First-principles data

r²SCAN+U gives VRhMnO<sub>6</sub> [P-31c] a V/N of 9.5 Å³ per atom.
DFT-r2SCAN gives the 121Sb nuclear gamma resonance (NGR) spectrum of NiLaSb [P-6m2] a Sb Mössbauer isomer shift with respect to InSb of 2.14 mm/s, a Sb quadrupole coupling constant of 2.02 mm/s, a principal component of the electric field gradient at the antimony site of -4.61 ×10²¹ V/m² and an EFG asymmetry (Sb) of 0.00.
DFT-HSE06 gives Pd3Tl2S2 [R-3m] a ΔH<sub>f</sub> of -0.48 eV/atom.
DFT-r2SCAN predicts that Mo<sub>2</sub>WSc [Imm2] has a spectral width of the hyperbolic regime of 0.00 eV and an absorptive part ε<sub>2</sub> of the interband dielectric function averaged from 800 to 2500 nm of 46.